BLYP gives rock-salt CaS in Fm-3m a cell volume V (8 atoms) of 193.5 Å³.
HSE06 predicts that CsTmCdTe3 in Cmcm has a unit cell volume of 911.8 Å³ and a number of atoms in the cell of 24.
MS2 predicts that cubic LaB6 in Pm-3m, cubic has a unit cell volume of 70.72 Å³, a number of atoms in the cell of 7 and a volume per atom of 10.10 Å³.
r2SCAN+rVV10 predicts that CaLa2Ir2 in Cmmm has a unit cell volume of 272.0 Å³, a number of formula units Z of 2 and a volume per atom of 27.20 Å³.
PBEsol predicts that cubic Li2TlAs in Fm-3m, cubic has a volume of the conventional unit cell of 292.2 Å³ and a number of atoms in the cell of 16.
LDA gives monoclinic Pb3ZrTi2O9 in Pm, monoclinic a unit-cell volume of 191.0 Å³ and a number of atoms in the cell of 15.
r2SCAN predicts that TaZrC in P3m1 has a unit cell volume (Z = 1) of 45.91 Å³.
PBEsol predicts that tetragonal Au2AgIn2Sn in P-4m2, tetragonal has a volume of the unit cell (6 atoms) of 135.9 Å³.
HSE06 gives trigonal BaSrAg2Sb2 in P-3m1, trigonal a volume of the unit cell of 181.5 Å³ and a number of formula units Z of 1.
PBEsol gives rhombohedral Ag2In in R-3m, rhombohedral a conventional cell volume (hexagonal axes, Z = 3) of 168.5 Å³ and a volume per atom of 18.72 Å³.
PBEsol gives rhombohedral Li2TaNbO6 in R3, rhombohedral a volume of the conventional unit cell (hexagonal axes, 30 atoms) of 316.6 Å³.
PET-OMat-S (machine-learned potential) predicts that cubic BaTiPt4 in F-43m, cubic has a volume of the conventional unit cell of 466.4 Å³ and a number of formula units Z of 4.
r2SCAN+U predicts that MgFeTi4O10 in Amm2 has a unit cell volume of 368.3 Å³, a number of atoms in the cell of 32 and a volume per atom of 11.51 Å³.
PET-MAD-S 1.6 (machine-learned potential) gives Mg5La2Y in I4/mmm a volume of the unit cell of 448.4 Å³ and a number of formula units Z of 2.
PBE gives tetragonal SrAl4 in I4/mmm, tetragonal a unit cell volume (10 atoms) of 224.2 Å³.
MS-B86bl predicts that trigonal RbKHgSb in P-3m1, trigonal has a conventional cell volume (8 atoms) of 328.9 Å³ and a volume per atom of 41.11 Å³.
r2SCAN+SOC gives tetragonal AlLaZnIn2 in I-4m2, tetragonal a unit cell volume of 237.0 Å³ and a number of formula units Z of 2.
PBE predicts that tetragonal AlZrCN in P4/mmm, tetragonal has a volume of the unit cell of 45.23 Å³ and a number of atoms in the cell of 4.
PBEsol predicts that cubic Ag3Au in Fm-3m, cubic has a unit cell volume (Z = 4) of 269.5 Å³ and a volume per atom of 16.84 Å³.
r2SCAN predicts that orthorhombic Ba5SSe4 in Immm, orthorhombic has a unit cell volume (20 atoms) of 719.9 Å³.
r2SCAN predicts that Ti10Sn3Sb3 in P-62m has a cell volume V of 302.6 Å³ and a number of atoms in the cell of 16.
r2SCAN+rVV10 gives GeCl4 in P21/c a unit-cell volume (20 atoms) of 562.6 Å³.
r2SCAN+rVV10 predicts that hexagonal Ru6MoSi6 in P6/mmm, hexagonal has a cell volume (Z = 1) of 181.3 Å³.
PBEsol predicts that orthorhombic In3PAs2 in Imm2, orthorhombic has a conventional cell volume (Z = 2) of 327.2 Å³ and a volume per atom of 27.27 Å³.
r2SCAN+rVV10 predicts that C34H30N4O12 in P-1 has a unit-cell volume of 743.2 Å³ and a number of formula units Z of 1.
r2SCAN+rVV10 gives cubic YMn3Al4O12 in Im-3, cubic (remark: not the ground state) a volume of the unit cell of 365.8 Å³ and a number of atoms in the cell of 40.
r2SCAN+U+rVV10 predicts that tetragonal WOCl3 in P-421m, tetragonal has a volume of the unit cell (Z = 4) of 444.0 Å³ and a volume per atom of 22.20 Å³.
r2SCAN+rVV10 gives monoclinic Rb2KUTe4 in P2/m, monoclinic a unit cell volume of 323.5 Å³ and a number of atoms in the cell of 8.
r2SCAN predicts that tetragonal Pa2CrCo3P4 in P-4m2, tetragonal has a unit cell volume (Z = 1) of 139.6 Å³ and a volume per atom of 13.96 Å³.
PET-MAD-S 1.6+D3(BJ) (machine-learned potential) gives tetragonal MgZn2HgTe4 in I-4, tetragonal a conventional cell volume (16 atoms) of 492.3 Å³.
r2SCAN gives Pb6SeS2Te3 in P31m a cell volume of 473.0 Å³ and a number of formula units Z of 1.
LDA gives InGaAl2O6 in Cm a volume of the unit cell (20 atoms) of 202.2 Å³.